DFT results

compound  symmetry  system  functional  remark  result
AgCu2PSe4  I-42m  Br on Se's site  DD-RSH-CAM  further charges may be stable  acceptor level (0/−1) above E_v 0.77 eV; acceptor level (0/−1) below E_c 0.79 eV
rhombohedral Al7P5As2  No. 160  -  SevenNet-l3i5+D3(BJ) (machine-learned potential)  -  softest optical mode frequency at q = 0 (negative if unstable) 45.96 cm⁻¹
zinc-blende GaAs  No. 216  sodium dopant on a gallium site (Na_{Ga}), in the growth that favours it most  r2SCAN with HSE06 band edges  further charges may be stable  defect formation energy at the valence band maximum (q = 0) 2.55 eV; defect formation energy at the valence band maximum (q = -1) 2.87 eV; defect formation energy at the valence band maximum (q = -2) 3.55 eV
CaAuSb  P63mc  -2.4% uniaxial strain along [1-100]  PET-OMat-S (machine-learned potential)  -  softest optical mode frequency at q = 0 (negative if unstable) 47.04 cm⁻¹